With r2SCAN, we obtain for Au2GeP2 (C2/m) a 5d orbital population per Au atom (occupied states) of 9.6, an occupied Au 5d band center relative to the Fermi level of -4.46 eV, a 4s orbital population per Ge atom (occupied states) of 1.5, an occupied Ge 4s band center relative to the Fermi level of -8.54 eV, a 4p orbital population per Ge atom (occupied states) of 2.6 and an occupied Ge 4p band center relative to the Fermi level of -3.97 eV. With r²SCAN+rVV10, we obtain for CH5ClNO3PZn (P21/c) a 3p orbital population per Cl atom (occupied states) of 5.7 and an occupied Cl 3p band center relative to the valence band maximum of -1.01 eV. Calculations on H7RhSr2 (C2/c) with r2SCAN yield a 4d orbital population per Rh atom (occupied states) of 8.3, an occupied Rh 4d band center relative to the valence band maximum of -1.62 eV, a 1s orbital population per H atom (occupied states) of 1.4 and an occupied H 1s band center relative to the valence band maximum of -2.17 eV. With r2SCAN, we obtain for LaPd2Sn2 (C2/m) a 5s orbital population per Sn atom (occupied states) of 1.4, an occupied Sn 5s band center relative to the Fermi level of -7.71 eV, a 5p orbital population per Sn atom (occupied states) of 2.8 and an occupied Sn 5p band center relative to the Fermi level of -2.81 eV. Calculations on FeVO4 (Imma) with r²SCAN+U yield a 3d orbital population per Fe atom (occupied states) of 5.6, an occupied Fe 3d band center relative to the valence band maximum of -5.86 eV, a 3d orbital population per V atom (occupied states) of 2.9, an occupied V 3d band center relative to the valence band maximum of -3.74 eV, a 2p orbital population per O atom (occupied states) of 4.9 and an occupied O 2p band center relative to the valence band maximum of -2.85 eV. Calculations on Ba2InZn3 (Fmmm) with r2SCAN yield a 5p orbital population per In atom (occupied states) of 3.5 and an occupied In 5p band center relative to the Fermi level of -1.39 eV. With r²SCAN+rVV10, we obtain for C8H6ClNO2 (P212121) a 2p orbital population per C atom (occupied states) of 2.6, an occupied C 2p band center relative to the valence band maximum of -5.66 eV, a 1s orbital population per H atom (occupied states) of 0.6, an occupied H 1s band center relative to the valence band maximum of -6.48 eV, a 2p orbital population per O atom (occupied states) of 4.5 and an occupied O 2p band center relative to the valence band maximum of -4.49 eV. With r2SCAN, we obtain for Ga3NiTa2 (P63/mmc) a 4p orbital population per Ga atom (occupied states) of 2.4 and an occupied Ga 4p band center relative to the Fermi level of -4.48 eV. With r²SCAN+rVV10, we obtain for C10H8N2O2S (P-1) a 2p orbital population per C atom (occupied states) of 2.7, an occupied C 2p band center relative to the valence band maximum of -4.65 eV, a 1s orbital population per H atom (occupied states) of 0.7, an occupied H 1s band center relative to the valence band maximum of -5.20 eV, a 2p orbital population per O atom (occupied states) of 4.7 and an occupied O 2p band center relative to the valence band maximum of -2.96 eV. Calculations on InIr2Zr (Pmmm) with r2SCAN yield a 5d orbital population per Ir atom (occupied states) of 8.0, an occupied Ir 5d band center relative to the Fermi level of -3.11 eV, a 4d orbital population per Zr atom (occupied states) of 2.9, an occupied Zr 4d band center relative to the Fermi level of -3.51 eV, a 5s orbital population per In atom (occupied states) of 1.1 and an occupied In 5s band center relative to the Fermi level of -7.12 eV. Calculations on F6MoRbTl2 (P21/c) with r²SCAN+U yield a 4d orbital population per Mo atom (occupied states) of 3.9, an occupied Mo 4d band center relative to the valence band maximum of -2.37 eV, a 2p orbital population per F atom (occupied states) of 5.6 and an occupied F 2p band center relative to the valence band maximum of -4.17 eV. Calculations on Cl6CsLi2Tl (Cm) with r²SCAN+rVV10 yield a 5p orbital population per Cs atom (occupied states) of 6.0, an occupied Cs 5p band center relative to the valence band maximum of -5.67 eV, a 6s orbital population per Tl atom (occupied states) of 1.0, an occupied Tl 6s band center relative to the valence band maximum of -5.56 eV, a 6p orbital population per Tl atom (occupied states) of 1.3 and a 3p orbital population per Cl atom (occupied states) of 5.6. With r2SCAN, we obtain for BaBiF5 (C2/c) a 5p orbital population per Ba atom (occupied states) of 5.9, an occupied Ba 5p band center relative to the valence band maximum of -9.80 eV, a 6s orbital population per Bi atom (occupied states) of 1.9, an occupied Bi 6s band center relative to the valence band maximum of -7.19 eV, a 6p orbital population per Bi atom (occupied states) of 1.0 and an occupied Bi 6p band center relative to the valence band maximum of -4.12 eV. With r2SCAN, we obtain for Y6Ge2As3Se (C2/m) a 4d orbital population per Y atom (occupied states) of 1.9, a 4s orbital population per Ge atom (occupied states) of 1.4, an occupied Ge 4s band center relative to the Fermi level of -7.62 eV, a 4p orbital population per Ge atom (occupied states) of 3.2, an occupied Ge 4p band center relative to the Fermi level of -1.11 eV and a 4s orbital population per As atom (occupied states) of 1.5. Calculations on Fe3Pt5 (Ibam) with r2SCAN yield a 3d orbital population per Fe atom (occupied states) of 6.4, an occupied Fe 3d band center relative to the Fermi level of -3.80 eV, a 5d orbital population per Pt atom (occupied states) of 9.0 and an occupied Pt 5d band center relative to the Fermi level of -3.69 eV. With r2SCAN, we obtain for BaZrV2O8 (P-3m1) a 2p orbital population per O atom (occupied states) of 4.9 and an occupied O 2p band center relative to the valence band maximum of -1.92 eV. With r2SCAN, we obtain for As2KPZn4 (P4/mmm) a 3p orbital population per K atom (occupied states) of 6.0, an occupied K 3p band center relative to the valence band maximum of -14.74 eV, a 3d orbital population per Zn atom (occupied states) of 10, an occupied Zn 3d band center relative to the valence band maximum of -7.49 eV, a 4s orbital population per As atom (occupied states) of 1.8 and an occupied As 4s band center relative to the valence band maximum of -10.59 eV. With r2SCAN, we obtain for Ba3RhCu (P21/m) a 5p orbital population per Ba atom (occupied states) of 6.0, an occupied Ba 5p band center relative to the Fermi level of -14.07 eV, a 4d orbital population per Rh atom (occupied states) of 9.0, an occupied Rh 4d band center relative to the Fermi level of -1.57 eV, a 3d orbital population per Cu atom (occupied states) of 9.9 and an occupied Cu 3d band center relative to the Fermi level of -2.69 eV. Calculations on C16H16N4 (P-1) with r²SCAN+rVV10 yield a 2p orbital population per C atom (occupied states) of 2.7, an occupied C 2p band center relative to the valence band maximum of -5.45 eV, a 1s orbital population per H atom (occupied states) of 0.7, an occupied H 1s band center relative to the valence band maximum of -5.85 eV, a 2p orbital population per N atom (occupied states) of 3.6 and an occupied N 2p band center relative to the valence band maximum of -4.78 eV. Calculations on Cu4Ge4Y3 (Immm) with r2SCAN yield a 4d orbital population per Y atom (occupied states) of 2.1, an occupied Y 4d band center relative to the Fermi level of -2.45 eV, a 3d orbital population per Cu atom (occupied states) of 9.7, an occupied Cu 3d band center relative to the Fermi level of -3.45 eV, a 4s orbital population per Ge atom (occupied states) of 1.4 and an occupied Ge 4s band center relative to the Fermi level of -9.05 eV. Calculations on C14H18N4 (Pc) with r²SCAN+rVV10 yield a 2p orbital population per C atom (occupied states) of 2.8, an occupied C 2p band center relative to the valence band maximum of -5.77 eV, a 1s orbital population per H atom (occupied states) of 0.7, an occupied H 1s band center relative to the valence band maximum of -6.26 eV, a 2p orbital population per N atom (occupied states) of 3.2 and an occupied N 2p band center relative to the valence band maximum of -5.00 eV. Calculations on HfNb3V8 (P3m1) with r2SCAN yield a 5d orbital population per Hf atom (occupied states) of 3.1, an occupied Hf 5d band center relative to the Fermi level of -1.33 eV, a 4d orbital population per Nb atom (occupied states) of 4.3, an occupied Nb 4d band center relative to the Fermi level of -1.46 eV, a 3d orbital population per V atom (occupied states) of 4.0 and an occupied V 3d band center relative to the Fermi level of -1.20 eV. Calculations on PtTa4Zr9 (P63/mmc) with r2SCAN yield a 4d orbital population per Zr atom (occupied states) of 3.0, an occupied Zr 4d band center relative to the Fermi level of -1.35 eV, a 5d orbital population per Ta atom (occupied states) of 4.1, an occupied Ta 5d band center relative to the Fermi level of -1.46 eV, a 5d orbital population per Pt atom (occupied states) of 8.8 and an occupied Pt 5d band center relative to the Fermi level of -4.49 eV. With r2SCAN, we obtain for Y2Pd3CuAl4 (P-4m2) a 3p orbital population per Al atom (occupied states) of 2.3 and an occupied Al 3p band center relative to the Fermi level of -2.82 eV.